Crystal	Space group	System	Method	Remark	Result	experiment
Sr2ZnNbO6	C2/m	-	HSE06	-	maximum absolute local magnetic moment on O (atomic-sphere integration) 0.16 Bohr magnetons; maximum absolute local magnetic moment on Zn (atomic-sphere integration) 0.13 Bohr magnetons	-
ScIn3O6	R3	-	r²SCAN	without LO-TO splitting	maximum zone-center phonon frequency (no LO-TO splitting) 622 cm⁻¹	-
SnBrI3	P21	at 4 GPa	rVV10	-	min. optical phonon freq. at Γ (imag. as negative) 11.42 cm⁻¹	-
Ti4C2SnPb	P2/m	-	HSE06	-	mean atomic volume 15.2 Å^3/atom	-
Cs2Cl	P4/nmm	-	phonons alone in r²SCAN, at 300 K	-	r2SCAN electron mean free path at 300 K, including any spin-orbit correction 31.4 nm; r2SCAN electron-phonon resistivity at 300 K, SOC-corrected where applicable 19.47 μΩ·cm	-
Sr3Pd2Au3	Cmcm	-	r²SCAN	-	avg. Bader charge (Sr) 1.42 e; avg. Bader charge (Pd) -0.73 e; avg. Bader charge (Au) -0.93 e	-
Li2Zn2AsP	Cm	+2.4% strain along the [100] axis, no transverse cell relaxation	r²SCAN	without LO-TO splitting	maximum zone-center phonon frequency (no LO-TO splitting) 342 cm⁻¹	-
BaMn2Ge2	I4/mmm	V_Mn^0, Mn-rich limit	r²SCAN	-	energy of formation with atoms fixed at their unrelaxed positions 1.71 eV; change in total magnetic moment 4.6 Bohr magnetons	-
Ag2In2SiS6	Cc	-	r²SCAN	signs depend on the cell's orientation	ionic contribution to the clamped EO tensor element r11 -1.77 pm/V; ionic contribution to the clamped EO tensor element r42 -1.26 pm/V; ionic contribution to the clamped EO tensor element r53 0.73 pm/V; ionic contribution to the clamped EO tensor element r31 0.74 pm/V; ionic contribution to the clamped EO tensor element r23 -0.17 pm/V; ionic contribution to the clamped EO tensor element r13 -0.46 pm/V	-
MgTe	R-3m	+2% [11-20] uniaxial strain	HSE06+D3	-	calculated electronic band gap 2.73 eV	unstrained MgTe (phase not stated): band gap 3.49 eV
C22H18N4O6S2	P21/c	+1% [100] uniaxial strain	r²SCAN+D3(BJ)	-	reciprocal of the direction-averaged inverse hole effective mass 4.436 m_0; elastic strain energy 0.071 meV atom⁻¹; σ_uniaxial (tensile > 0) 0.281 GPa	-
Mg3Ni5O8	R-3m	at 300 K	r²SCAN+U	-	κL along a 22 W/m·K; lattice thermal conductivity along the b axis 22 W/m·K; lattice thermal conductivity along the c axis 22 W/m·K	-
ZrTaMoIr	F-43m	-	r²SCAN	-	Zr 4d PDOS per atom integrated over occupied states 3.0; centre of gravity of the occupied Zr 4d states with respect to the Fermi energy -3.10 eV; Ta 5d PDOS per atom integrated over occupied states 3.8; centre of gravity of the occupied Ta 5d states with respect to the Fermi energy -3.03 eV; Mo 4d PDOS per atom integrated over occupied states 5.5; centre of gravity of the occupied Mo 4d states with respect to the Fermi energy -2.23 eV	-
CuAu-ordered CuAlS2	-	holes in the valence band	HSE06 + SOC	-	peak relaxation-time-normalized power factor at 300 K 10 ×10¹⁰ W/(m K² s); peak relaxation-time-normalized power factor at 600 K 39 ×10¹⁰ W/(m K² s); peak relaxation-time-normalized power factor at 900 K 67 ×10¹⁰ W/(m K² s)	-
SnGe2Si5	P-42m	+2% strain along the [001] axis, no transverse cell relaxation	r²SCAN0	-	calculated lowest direct band-gap energy E_dir 1.468 eV	-
BaLa3LuSi3O13	P63	temperature: 300	r²SCAN	-	r2SCAN BTE lattice thermal conductivity along c at 300 K 2.45 W/m·K	-
LaTaO4	Cmc21	O vacancy, site 4a at 0 0.09 0.58	DD-RSH-CAM	further charges may be stable; The perfect crystal gains by a distortion that a defect or a carrier set off in the larger supercell, so it is probably unstable at 0 K, and these numbers are for the undistorted form	(+2/+1) CTL above the VBM 4.82 eV; (+2/+1) CTL below the CBM 1.32 eV; (+1/0) CTL above the VBM 4.94 eV; donor ionization energy (+1/0) 1.20 eV	-
Na4Ti5O12	C2/m	holes in the valence band	HSE06 + SOC	-	Seebeck coefficient S at T = 300 K and doping concentration 1e+18 cm⁻³ 713 uV/K; Seebeck coefficient S at T = 300 K and doping concentration 1e+19 cm⁻³ 515 uV/K; Seebeck coefficient S at T = 300 K and doping concentration 1e+20 cm⁻³ 316 uV/K; Seebeck coefficient S at T = 300 K and doping concentration 1e+21 cm⁻³ 117 uV/K	-
HoB12	Fm-3m	-	r²SCAN	-	bulk modulus B0 225 GPa	-
Mg5Cu	P-62m	(10-10) slab, 4.6 Å thick film	r²SCAN	-	workfunction 3.52 eV	-
Tc3Mo on amorphous SiO2	-	-	r²SCAN with HSE06 band edges	a learned potential made the glass; doubtful	Schottky barrier Φp 4.947 eV	-
Ca4GaSnN2	Amm2	-	r²SCAN	-	g(EF) 0.20 per eV per atom	-
alpha-La2S3	-	Li_i, in the growth limit that most favours this defect	r²SCAN+rVV10 with HSE06 band edges	Its formation energy is below zero at every Fermi level, so either the crystal takes up this defect in bulk, or a competing phase that would limit it isn't listed	formation energy in the +1 charge state with the Fermi level at the valence band maximum -2.10 eV; formation energy in the 0 charge state with the Fermi level at the valence band maximum -0.39 eV	-
NbCo3Ga2	P4/mmm	-	r²SCAN	-	mean atomic volume 12.7 Å^3/atom	-
LaRhGa	P63/mmc	V_La^0, 24-atom supercell, elemental reference states	r²SCAN-L	doubtful: it includes the strain energy of another functional's geometry	E_form 3.59 eV	-
Ag2ZnF5	Cc	-	r²SCAN shifted to the HSE06 gap	-	calculated E_onset − Eg 0.10 eV; direct optical absorption onset E_onset at 10 μm⁻¹ 0.83 eV; direct absorption coefficient at 589 nm 11 per μm; ideal solar conversion efficiency of a 0.5 micron thick PV cell without phonon-assisted absorption 21.5 %	-
Sn3IrS8	R-3m	-	r²SCAN+rVV10	-	g(EF) 0.69 per eV per atom	-
Mg2HgZn5S8	P3m1	Sb_S (site 3 of 8), 1 out of 24	PBEsol+D3	doubtful: the moment doesn't fit the electron count, so bands are partly filled on this k-mesh	M_tot per cell 0.715 Bohr magnetons; highest spin magnetic moment among all atomic sites 0.312 Bohr magnetons	-
MnZn5	Cm	-	r²SCAN	-	bulk resistivity times mean free path along the axis where the product is largest 20.5 ×10⁻¹⁶ Ω m²	-
W3ReSSe7	Pm	N substituting for Se (site 5 of 7), 14.3% N	r²SCAN	-	DOS within ~0.4 eV of EF 0.140 states/eV per atom; M_tot per cell 0.000 Bohr magnetons; highest spin magnetic moment among all atomic sites 0.000 Bohr magnetons	-
TlU3O9	Cmmm	-	r²SCAN+U shifted to the HSE06 gap	-	refractive index n along [100] at λ = 589 nm 2.18; real part of the refractive index for E ∥ b at 589 nm 2.18; RI at 589 nm (along c) 2.23	-
In3SCl7	P3m1	-	r²SCAN + SOC	-	valence-band spin-splitting energy 3 meV; spin-orbit-induced spin splitting in the conduction band 0.00 meV	-